Calculated properties

- Pm-3m TbHg(111) on P3121 Se(10-10): r2SCAN+rVV10 (remark: this method failed a lab check: work of separation) work of separation W_sep 4.11 J/m²
- cubic NaBr(110) on top of cubic InP(110), lattice match 2: r2SCAN+rVV10 work of separation W_sep 0.693 J/m², shortest interatomic distance across the interface 2.84 Å, interface dipole Δ -0.891 eV
- cubic Ir(111) on top of monoclinic B₄C(010): r2SCAN+rVV10 (remark: this method failed a lab check: work of separation) work of separation W_sep 4.09 J/m²
- hexagonal Ti(101̄1) on top of cubic BaSnO₃(110), lattice match 3: r2SCAN+rVV10 (remark: this method failed a lab check: work of separation) work of separation W_sep 4.71 J/m²
- hexagonal Hf₅Al₃N(101̄0) on top of orthorhombic PtSi(101): r2SCAN+rVV10 work of separation W_sep 3.42 J/m², shortest interatomic distance across the interface 2.32 Å, contact potential difference Φ(Hf₅Al₃N) − Φ(PtSi) -0.49 eV
- R-3c AlF3(01-12) on Pbcn MgNb2O6(010): r2SCAN+rVV10 work of separation W_sep 1.01 J/m², shortest interatomic distance across the interface 1.81 Å, interface dipole Δ 0.610 eV
- I4/mmm In(101) on P63/mmc Zr(10-11), fit 4: r2SCAN+rVV10 work of separation W_sep 2.82 J/m², shortest interatomic distance across the interface 3.11 Å, contact potential difference Φ(In) − Φ(Zr) 0.0989 eV
- Pnma Rb2ZnCl4(001) on Aea2 Si2CN4(100): r2SCAN+rVV10 work of separation W_sep 0.506 J/m², shortest interatomic distance across the interface 1.96 Å, interface dipole Δ -1.38 eV